Calculated properties

| Compound | Symmetry | Functional | Remark | ΔH_mix relative to Ca3NSb (Pm-3m) and Sr3NSb (Pm-3m) [meV per atom] |
|---|---|---|---|---|
| Ca2SrNSb | P4/mmm | LAK | doubtful: the cell and its end members may not have kept one structure | 22.04 |